ordered Cd$_{0.5}$Hg$_{0.5}$S (I$\bar{4}$2d), +1.5% biaxial strain parallel to (100) by Stillinger-Weber (force field) => softest optical mode frequency at q = 0 (negative if unstable) 88.06 1/cm
Sr2MgAg3In4 (P-4m2) by DFT (r2SCAN) => mean net atomic charge of Sr from Bader analysis 1.40 e, mean net atomic charge of Mg from Bader analysis 1.37 e, mean net atomic charge of Ag from Bader analysis -0.80 e, mean net atomic charge of In from Bader analysis -0.45 e
a-Ge–Sb–Te–Se (14 at.% Ge, 16 at.% Sb, 17 at.% Te and 53 at.% Se) by DFT (r2SCAN) (remark: a learned potential made the glass) => low-frequency dielectric constant 17.426
W$_3$Re$_2$B$_4$C$_3$ (P3m1) by DFT (r2SCAN) => magnetic moment 0.0 μB per atom
FeB$_4$ (P6$_3$/mmc) by DFT (r2SCAN) => average interband ε₂ between 800 and 2500 nm 18
Ba$_2$TcO$_4$ (I4/mmm) by DFT (r2SCAN) => shortest Tc–O bond length 2.01 Å, shortest Ba–O bond length 2.70 Å
MgAlF5 (Immm), (010) surface, ending in F over MgAlF3 by DFT (r2SCAN) => surface energy γ 0.7 J m⁻²
ScMgAg (P-62m) by DFT (r2SCAN) => compression modulus 69 GPa
P4ON6 (Pnnm), holes by r2SCAN with spin–orbit coupling => thermoelectric power at 900 K and a carrier density of 1e+18 cm⁻³ 855 μV/K, thermoelectric power at 900 K and a carrier density of 1e+19 cm⁻³ 657 μV/K, thermoelectric power at 900 K and a carrier density of 1e+20 cm⁻³ 458 μV/K, thermoelectric power at 900 K and a carrier density of 1e+21 cm⁻³ 260 μV/K
PF$_5$ (I4/m) by r2SCAN and r2SCAN+rVV10 (remark: has imaginary modes) => high-frequency dielectric constant 1.97, index of refraction 1.40, double refraction 0.071, optical reflectivity at photon energies below E$_g$ 0.028, electronic polarizability volume 3.93 Å³ per formula unit, max. polar LO freq. 1058 1/cm
CuAuAgIn (I$\bar{4}$m2), at p = 6 GPa by PET-OMat-S (machine-learned potential) => cell volume per atom 17 Å³/atom
K$_4$AuCl$_3$ (Pm$\bar{3}$m) by DFT (PBEsol) => compression modulus 16 GPa
CaCoRhGe2 (I-4m2) by DFT (r2SCAN) => Ca-3d N(E$_F$) per eV per Ca atom 0.19, Co-3d N(E$_F$) per eV per Co atom 0.53, Rh-4d N(E$_F$) per eV per Rh atom 0.26, Ge-4s N(E$_F$) per eV per Ge atom 0.030, Ge-4p N(E$_F$) per eV per Ge atom 0.19
Rb2CdF2Cl2 (I4/mmm), at 3 GPa by DFT (r2SCAN) => unit-cell edge length a 4.485 Å, lattice constant c 15.25 Å, theoretical density 4.246 g/cm3, mean nearest-neighbour (NN) spacing 2.532 Å, shortest bond length from Cd to its first coordination sphere 2.243 Å, longest Cd bond length in the first coordination shell 2.541 Å
TaNiGe (P$\bar{6}$2m), neutral antisite Ta on the Ni sublattice ($\mathrm{Ta_{Ni}}$), vs. pure elements, 27 atoms/cell by MACE-MPA-0 (machine-learned potential) => formation energy E$_f$ 0.8 eV
Pd$_2$B (Pnnm), at p = 4 GPa by vdW-DF-cx => average DOS within approximately ±0.2 eV of the Fermi level 0.274 states/eV per atom